When Cu9Te in P4/nmm, No. 129 is calculated with r2SCAN, the cell volume is 275.2 Å³ and the number of atoms in the cell is 20.

We ran r2SCAN on ZnMg3Se4 in P-43m, No. 215 and found that its unit cell volume is 202.5 Å³ and its number of formula units Z is 1.

When MoWGe2Si2 in Amm2, No. 38 is calculated with LDA, the unit cell volume is 166.2 Å³, the number of formula units Z is 2 and the volume per atom is 13.85 Å³.

We ran PBEsol on ZnCo in P4/mmm, No. 123 and found that its cell volume V is 23.21 Å³ and its number of atoms in the cell is 2.

We ran PBEsol on SnGeO4 in Cmmm, No. 65 and found that its unit cell volume is 129.4 Å³, its number of formula units Z is 2 and its volume per atom is 10.79 Å³.

When Au2RuCo in I-4m2, No. 119 is calculated with OFR2, the unit cell volume is 119.0 Å³, the number of formula units Z is 2 and the volume per atom is 14.88 Å³.

We ran vdW-DF3-opt2 on Mn2ZnO4 in I4_1/amd, No. 141 and found that its volume of the unit cell is 301.0 Å³ and its number of formula units Z is 4.

When NaPF6 in Fm-3m, No. 225 is calculated with MACE-MPA-0 (machine-learned potential), the conventional cell volume is 494.4 Å³, the number of formula units Z is 4 and the volume per atom is 15.45 Å³.

We ran r2SCAN+rVV10 on 1T-PtTe2 and found that its volume of the unit cell is 74.97 Å³, its number of atoms in the cell is 3 and its volume per atom is 24.99 Å³.

We ran PBE on GaInAsSb in R3m, No. 160 and found that its unit cell volume (hexagonal axes, 12 atoms) is 363.4 Å³.

When CuNb3 in Pm-3n, No. 223 is calculated with PBEsol, the unit cell volume (Z = 2) is 129.7 Å³.

We ran r2SCAN on BaAl2O4 in Ama2 and found that its volume of the unit cell is 415.8 Å³, its number of formula units Z is 4 and its volume per atom is 14.85 Å³.